Calculated properties

| formula | space group | method | effective electron mass m_n* in the direction of lowest mass [m_0] | m*_e along the heaviest axis [m_0] | CB to CB+1 separation ΔE at the CBM k-point [eV] | minimum energy separation to the next conduction band for states near the CBM [eV] | energy of the lowest opposite-spin conduction state above the conduction band minimum [eV] | smallest principal effective mass of holes [m_0] |
|---|---|---|---|---|---|---|---|---|
| triclinic ordered CuIn0.5Al0.5SeS | P1, #1 | DFT-r2SCAN | 0.16 | 0.19 | 1.36 | 1.28 | 0.00 | 0.47 |